Calculated properties

rhombohedral perovskite potassium niobate by r2SCAN meta-GGA -> unit-cell edge length a 5.681 Å, cell length c 6.984 Å, mass per unit volume 4.594 g/cm^3, avg. NN distance r_NN 2.067 Å, average distance from K to its 12 nearest neighbors 2.846 Å; vs observed: KNbO3 (rhombic, Amm2): density 4.64 g/cm³